Simulation summary

| Crystal | Symmetry | Method | Result |
|---|---|---|---|
| CuIn2SbS2 | I-4m2, tetragonal | PET-MAD-S 1.6 (machine-learned potential) | cell volume 303.8 Å³; number of formula units Z 2 |
| ThCr2Si2-type NdIr2Si2 | - | r²SCAN | cell volume (10 atoms) 170.6 Å³ |
| LiMgRhH6 | F-43m, cubic | r2SCAN+SOC | cell volume (36 atoms) 284.2 Å³ |
| La2Ag2Cu | C2/m, monoclinic | r²SCAN | cell volume 499.0 Å³; number of atoms in the cell 20 |
| CoCr2O7 | C2 | r2SCAN+U | cell volume (20 atoms) 270.4 Å³; volume per atom 13.52 Å³ |
| La8CoRh2Cu | P2/m | r²SCAN | cell volume 376.7 Å³; number of atoms in the cell 12 |
| Cs2TeI6 | Fm-3m, cubic | r²SCAN | cell volume (36 atoms) 1687 Å³; volume per atom 46.85 Å³ |
| Mg4Cu2Ga5 | P2/m | r²SCAN | cell volume (Z = 1) 186.7 Å³ |
| CsCuBr3 | I4/mmm, tetragonal | GGA-PBEsol | cell volume 583.2 Å³; number of atoms in the cell 20 |
| Ca2HfZrSb2 | P-4m2, tetragonal | r2SCAN+rVV10 | cell volume 156.9 Å³; number of formula units Z 1; volume per atom 26.15 Å³ |
| CeNiAl2 | Cmcm | SevenNet-l3i5 (machine-learned potential) | cell volume (Z = 4) 296.8 Å³ |
| Nb4O5N3 | Cm, monoclinic | r²SCAN | cell volume 323.0 Å³; number of atoms in the cell 24; volume per atom 13.46 Å³ |